Simulation summary

At the r²SCAN+rVV10 level, C12H16CaN12O16Rb2 (space group C2/m) shows a band-gap shift per unit pressure of -15.6 meV/GPa, a calculated band gap volume deformation potential of 0.36 eV, a calculated rate of change of the minimum vertical gap with the natural logarithm of volume of 0.23 eV and a bulk modulus (K) of 23.4 GPa.
At the r²SCAN+U level, Tl2CdMnF6 (space group Fm-3m) shows a band-gap shift per unit pressure of -55.1 meV/GPa, a calculated band gap volume deformation potential of 3.99 eV, a calculated rate of change of the minimum vertical gap with the natural logarithm of volume of 3.96 eV, a slope of ln(magnetic moment) vs. ln(volume) of 0.02 and a bulk modulus (K) of 72.3 GPa.
At the r²SCAN+rVV10 level, ZnInGaTe3S (space group P1) shows a band-gap shift per unit pressure of 11.7 meV/GPa, a calculated band gap volume deformation potential of -0.41 eV, a calculated rate of change of the minimum vertical gap with the natural logarithm of volume of -2.48 eV and a bulk modulus (K) of 35.4 GPa.
At the r²SCAN+rVV10 level, C12H12CoN10O2 (space group Aea2) shows a band-gap shift per unit pressure of -71.0 meV/GPa, a calculated band gap volume deformation potential of 1.69 eV, a calculated rate of change of the minimum vertical gap with the natural logarithm of volume of 1.55 eV, a slope of ln(magnetic moment) vs. ln(volume) of -0.11 and a bulk modulus (K) of 23.7 GPa.
At the r²SCAN+rVV10 level, C6H10N8O12Sr (space group C2/c) shows a band-gap shift per unit pressure of -91.8 meV/GPa, a calculated band gap volume deformation potential of 2.49 eV, a calculated rate of change of the minimum vertical gap with the natural logarithm of volume of 2.49 eV and a bulk modulus (K) of 27.1 GPa.
At the r2SCAN level, Sr4CaAu2O8 (space group I4/mmm) shows a band-gap shift per unit pressure of 3.8 meV/GPa, a calculated band gap volume deformation potential of -0.39 eV, a calculated rate of change of the minimum vertical gap with the natural logarithm of volume of -0.39 eV and a bulk modulus (K) of 102 GPa.
At the r²SCAN+rVV10 level, Al2SiTe (space group I-42d) shows a band-gap shift per unit pressure of -29.1 meV/GPa, a calculated band gap volume deformation potential of 1.74 eV, a calculated rate of change of the minimum vertical gap with the natural logarithm of volume of 1.74 eV and a bulk modulus (K) of 59.8 GPa.
According to r2SCAN, Ag2AuAlF6 (space group C2/m) has a band-gap shift per unit pressure of -40.3 meV/GPa, a calculated band gap volume deformation potential of 2.15 eV, a calculated rate of change of the minimum vertical gap with the natural logarithm of volume of 1.47 eV and a bulk modulus (K) of 53.4 GPa.